DFT results

La3FeBi in Pm-3m was studied in r2SCAN+rVV10, where its unit cell volume equals 143.1 Å³ and its number of formula units Z equals 1.

NiSe in R3m was studied in r2SCAN+rVV10, where its unit cell volume (hexagonal axes) equals 283.1 Å³, its number of formula units Z equals 9 and its volume per atom equals 15.73 Å³.

Within r2SCAN meta-GGA, Ti2WRu3Si3 in Amm2 is found to have a unit cell volume of 254.5 Å³ and a number of formula units Z of 2.

TaIrBe in Pnma was studied in r2SCAN meta-GGA, where its unit cell volume equals 160.0 Å³ and its number of formula units Z equals 4.

VCrPt<sub>14</sub> in Imm2 was studied in SevenNet-0 (machine-learned potential), where its unit cell volume (Z = 2) equals 490.5 Å³.

ZrTiN2O in Cm was studied in MACE-MPA-0 (machine-learned potential), where its unit cell volume equals 340.6 Å³ and its number of formula units Z equals 6.

Li<sub>5</sub>Ag<sub>3</sub> in Cmmm was studied in r2SCAN meta-GGA, where its unit cell volume (16 atoms) equals 256.1 Å³.

Fe6CuSn4 in R-3m was studied in DFT (PBEsol), where its unit cell volume (hexagonal axes) equals 493.1 Å³ and its number of atoms in the cell equals 33.